DFT results

Task: estimate the r²SCAN+U+rVV10 and HSE06 result for ZnMn3O7·3H2O (space group R-3).
Answer: highest polar longitudinal optical phonon frequency 3590 cm-1

Q: What does r²SCAN+rVV10 give for C-terminated W₂C(110) covered by Re(0001)?
A: The work of interfacial separation per unit area is 4.24 J m-2, the W_ad (capped at 2γ_metal) is 4.24 J m-2, the Young contact angle θ_Y is 71.1 deg and the interfacial separation is 1.60 Å.